Simulation summary

Task: estimate the DFT-PBEsol result for CoPdS₃ (space group R3c).
Answer: volume of the unit cell (hexagonal axes) 458.4 Å³, number of formula units Z 6 and volume per atom 15.28 Å³

Q: What does DFT-r2SCAN give for L12-ordered CoNi₃?
A: The volume of the unit cell is 42.60 Å³, the number of formula units Z is 1 and the volume per atom is 10.65 Å³.

Q: What does DFT-r2SCAN give for ZrTi3N4 (space group R-3m)?
A: The volume of the unit cell (hexagonal axes, 24 atoms) is 242.9 Å³ and the volume per atom is 10.12 Å³.

Q: What does DFT-r2SCAN give for HfTeSe (space group P2/m)?
A: The volume of the unit cell is 178.6 Å³ and the number of formula units Z is 2.

Task: estimate the DFT-PBEsol result for Au₂Cs₃I (space group C2/c).
Answer: volume of the unit cell (24 atoms) 1179 Å³

Task: estimate the r2SCAN+D3(BJ)-ATM result for LiMgO₄V (space group Cmcm).
Answer: volume of the unit cell (28 atoms) 296.6 Å³

Q: What does PET-OMat-S (machine-learned potential) give for InN₆Sc₅ (space group C2/m)?
A: The volume of the unit cell is 282.5 Å³, the number of formula units Z is 2 and the volume per atom is 11.77 Å³.

Task: estimate the DFT-r2SCAN result for LuO₄Pu (space group P4/mmm).
Answer: volume of the unit cell (6 atoms) 72.90 Å³

Q: What does DFT (LDA) give for C40 TaSi2 (space group P6422)?
A: The volume of the unit cell is 126.4 Å³ and the number of formula units Z is 3.

Q: What does r2SCAN+SOC give for PtRu₇ (space group P6̄m2)?
A: The volume of the unit cell is 109.9 Å³ and the number of atoms in the cell is 8.

Q: What does DFT-PBEsol give for NbCu2 (space group P6/mmm)?
A: The volume of the unit cell is 39.93 Å³, the number of atoms in the cell is 3 and the volume per atom is 13.31 Å³.

Q: What does PBE+D3(BJ) give for Mo₂S₃Se (space group Imm2)?
A: The volume of the unit cell is 429.4 Å³ and the number of formula units Z is 4.

Q: What does DFT-PBEsol give for CuTi₃ (space group I4/mmm)?
A: The volume of the unit cell is 120.4 Å³ and the number of atoms in the cell is 8.

Q: What does MACE-MPA-0 (machine-learned potential) give for MoNTi (space group I4₁md)?
A: The volume of the unit cell (Z = 4) is 145.9 Å³ and the volume per atom is 12.15 Å³.

Task: estimate the DFT (LDA) result for AsCs₂IMg (space group Ima2).
Answer: volume of the unit cell (Z = 4) 796.7 Å³

Q: What does DFT-r2SCAN give for MgN₅Zr₄ (space group C2/m)?
A: The volume of the unit cell (20 atoms) is 235.6 Å³ and the volume per atom is 11.78 Å³.

Q: What does r2SCAN+rVV10 give for CoNi₂O₆ (space group P3̄1m)?
A: The volume of the unit cell is 86.49 Å³ and the number of atoms in the cell is 9.

Q: What does r2SCAN+rVV10 give for CdGe2As2 (space group R-3m)?
A: The volume of the unit cell (hexagonal axes) is 310.6 Å³ and the number of atoms in the cell is 15.

Task: estimate the rev-vdW-DF2 result for NO2 (space group R-3).
Answer: volume of the unit cell (hexagonal axes, 36 atoms) 461.5 Å³

Task: estimate the DFT (LDA) result for O₄Sn₃Zn (space group P4mm).
Answer: volume of the unit cell (Z = 1) 130.6 Å³

Task: estimate the rev-vdW-DF2 result for AlInS₂Se (space group Cmc2₁).
Answer: volume of the unit cell 470.9 Å³ and number of atoms in the cell 20

Task: estimate the TPSS result for CuRh (space group Pm3̄m).
Answer: volume of the unit cell 25.63 Å³, number of atoms in the cell 2 and volume per atom 12.81 Å³

Q: What does DFT-PBEsol give for HgZnTe2 (space group R3m)?
A: The volume of the unit cell (hexagonal axes) is 747.7 Å³, the number of formula units Z is 6 and the volume per atom is 31.15 Å³.

Q: What does PET-OMAD-S (machine-learned potential) give for AlBiS₂ (space group R3̄m)?
A: The volume of the unit cell (hexagonal axes, Z = 3) is 258.4 Å³.